r2SCAN+rVV10 gives CaSb in P-62m a states at the Fermi level of 0.19 per eV per atom.

DFT-r2SCAN gives the (100) surface of In2TeO6 in P42/mnm a surface energy of 1.29 J/m².

r2SCAN with HSE06 band edges predicts that NbPt2 on ZnO(10-10) (remark: this method failed its lab check) has an electron barrier of 0.08 eV and a hole barrier of 2.42 eV.

DFT-r2SCAN predicts that cubic Pd13Te3 in Fd-3m has a vibrational free energy (50 K) of 20 meV/atom, a vibrational free energy (100 K) of 13 meV/atom, a vibrational free energy (200 K) of -14 meV/atom, a vibrational free energy (298 K) of -53 meV/atom, a vibrational free energy (600 K) of -217 meV/atom and a vibrational free energy (1000 K) of -494 meV/atom.

DFT-r2SCAN predicts that BaIr2GeB in I4mm has an interband ε2 (3 eV) of 9.2 and an interband ε2 (5 eV) of 6.3.

DFT-r2SCAN gives tetragonal YSc2Ag in P4mm a field gradient Vzz (Y) of -3.20 ×10²¹ V/m², a field gradient's asymmetry (Y) of 0.00, a field gradient Vzz (Ag) of -4.26 ×10²¹ V/m² and a field gradient's asymmetry (Ag) of 0.00.

r2SCAN + SOC gives electrons in WH in P63/mmc (remark: The undoped crystal's own electrons and holes change the coefficient by 10 μV/K or more up to 10²¹ per cm³ at 300 K, up to 10²¹ at 600 K and up to 10²¹ at 900 K, and the second set's often at heavier doping and lower temperature too. Those values, of which some even have their sign reversed, hang on the overlap, and on giving electrons and holes the same relaxation time. r2SCAN can close a real gap) a highest power factor over relaxation time (300 K) of 0.21 ×10¹⁰ W/(m K² s), a highest power factor over relaxation time (600 K) of 0.058 ×10¹⁰ W/(m K² s) and a highest power factor over relaxation time (900 K) of 5.4e-05 ×10¹⁰ W/(m K² s).

r2SCAN shifted to the HSE06 gap gives NdCuMgSe3 in P21/m (remark: 4f levels left out) a computed onset above band gap of 0.53 eV, an onset of direct absorption at 10 per μm of 3.07 eV, a direct absorption at 589 nm of 2.1 per μm and an efficiency of an ideal solar cell 0.5 μm thick by direct absorption of 20.8 %.

DFT-HSE06 gives monoclinic CaMn3V4O12 in C2/m a sizes of the largest moments within atomic spheres (Mn) of 3.77 μB and a sizes of the largest moments within atomic spheres (V) of 1.43 μB.

r2SCAN with HSE06's shift predicts that non-crystalline Hf18.4Ta8.9Al5.6O67.2 (remark: a learned potential made the glass) has a computed Tauc gap of 5.091 eV and a refractive index at 633 nm of 2.027.

r2SCAN+rVV10 predicts that P4/mmm CoPt(001) on I4/mmm K2HgO2(001) has a shortest distance across of 3.62 Å and an interface dipole of 2.18 eV.

DFT-PBEsol predicts that cubic Cd3Dy in Fm-3m (remark: not the ground state) has a density of 9.365 g/cm³, a mean distance to the nearest neighbour of 3.064 Å, a lattice constant a of 7.077 Å and a mean distance from the Cd site to its 8 nearest neighbours of 3.064 Å.

a fit to the RPA's screening (on r2SCAN's bands) gives Bi2GeO5 in Cmc21 an inverse range of the screening of 1.33 Å⁻¹.

DFT-r2SCAN gives the (001) face of monoclinic Y2Si2O7 in P21/m (terminated by 2 O over Si, from the bulk band edges) a surface ionization energy of 8.43 eV.

DFT-r2SCAN predicts that tetragonal Zr2NiGa8 in P4/mmm has a colour CIELAB (L*) of 79, a colour CIELAB (a*) of 1, a colour CIELAB (b*) of 0.00 and a colour CIELAB (C*) of 1.

DFT-HSE06 gives tavorite LiMn(PO4)(OH) a computed least direct gap of 2.67 eV.

PBEsol+DMFT predicts that tetragonal CoAu2Ni2 in I4mm has a largest lasting moment of a d shell in the paramagnet of 1.501 μB and a largest instantaneous moment of a d shell of 1.809 μB.

r2SCAN+rVV10 gives trigonal CsLiOsCl6 in P312 a mean Bader basin volume (Cs) of 38.6 Å³, a mean Bader basin volume (Li) of 3.5 Å³, a mean Bader basin volume (Os) of 13.8 Å³ and a mean Bader basin volume (Cl) of 30.4 Å³.

r2SCAN+rVV10 with HSE06 band edges predicts that BaMg2Bi2(0001) on top of hexagonal CdSe(10-10) has a valence offset (film less substrate) of 1.40 eV and a conduction offset (film less substrate) of 0.51 eV.

DFT-r2SCAN gives orthorhombic YScIr2Ge4 in Immm a mean Bader charge (Y) of 1.79 e, a mean Bader charge (Sc) of 1.60 e, a mean Bader charge (Ir) of -1.44 e and a mean Bader charge (Ge) of -0.13 e.

r2SCAN with HSE06 band edges predicts that Fe on Cu's site in Cu2CdGeSe3S in Cm has a unpaired electrons (charge +1) of 4 and a unpaired electrons (charge 0) of 3.

DFT-r2SCAN gives tetragonal Nb2B in I4/mcm a mean interband ε2 from 800 to 2500 nm of 39.

r2SCAN + SOC gives La3RuI3 in P21/m (remark: The undoped crystal's own electrons and holes change the coefficient by 10 μV/K or more up to 10²⁰ per cm³ at 300 K, up to 10²⁰ at 600 K and up to 10²¹ at 900 K, and the second set's often at heavier doping and lower temperature too. Those values hang on the overlap, and on giving electrons and holes the same relaxation time. r2SCAN can close a real gap. HSE06 gives these bands a gap of 0.14 eV) a undoped Seebeck coefficient (best conducting, 300 K) of 1 μV/K, a undoped Seebeck coefficient (best conducting, 600 K) of 15 μV/K, a undoped Seebeck coefficient (best conducting, 900 K) of 23 μV/K, a undoped Seebeck coefficient (second, 300 K) of 99 μV/K, a undoped Seebeck coefficient (second, 600 K) of 57 μV/K and a undoped Seebeck coefficient (second, 900 K) of 67 μV/K.

r2SCAN+U predicts that tetragonal RbTl2Cu2F7 in I4/mmm has an energy above hull of 19 meV/atom, a density of 6.68 g/cm³ and a formation energy with spin-orbit coupling of -2.080 eV/atom.